First-principles data

formula, space group, functional, result
TaNb3C2Sb2, "P3m1, #156", mBEEF, cell volume V 123.7 Å³; number of formula units Z 1
SrSi4O9, "C2, #5", SCAN+rVV10, unit-cell volume 303.8 Å³; number of formula units Z 2
hexacelsian (BaAl2Si2O8), "P-3, #147", AM05, cell volume 192.0 Å³; number of atoms in the cell 13; volume per atom 14.77 Å³
Au2Sn3Pb, Pn-3m, HISS, cell volume V (12 atoms) 308.7 Å³; volume per atom 25.72 Å³
TaPd2, "Immm, #71", r2SCAN, volume of the unit cell (6 atoms) 93.21 Å³; volume per atom 15.54 Å³
SnGeSe4, "P-3m1, #164", PBE+D3(BJ), cell volume 142.2 Å³; number of formula units Z 1
GeCdS2, "P4/mmm, #123", LDA, unit cell volume 75.81 Å³; number of atoms in the cell 4
TaW2C2, "Immm, #71", SevenNet-l3i5 (machine-learned potential), volume of the conventional unit cell (Z = 2) 121.6 Å³
CsCuO2, "R-3, #148", r²SCAN+U, unit cell volume (hexagonal axes) 1412 Å³; number of formula units Z 18
InGaP2, "Aem2, #39", PBE, unit cell volume 766.9 Å³; number of formula units Z 8
rock-salt VC, -, GFN1-xTB (tight binding), unit cell volume (8 atoms) 70.08 Å³; volume per atom 8.759 Å³
CrRh6Au, "P4/mmm, #123", PBEsol, unit cell volume 109.1 Å³; number of formula units Z 1
AlCl3, "C2/m, #12", optB88-vdW, unit cell volume (16 atoms) 356.6 Å³; volume per atom 22.29 Å³
SrPb3Po4, Pm-3m, LAK, cell volume V (Z = 1) 326.3 Å³; volume per atom 40.79 Å³
KZnAs, P-6m2, r²SCAN+rVV10, unit cell volume (Z = 1) 77.58 Å³
BaSnF6, "R-3m, #166", HSE06, volume of the conventional unit cell (hexagonal axes) 371.2 Å³; number of atoms in the cell 24; volume per atom 15.47 Å³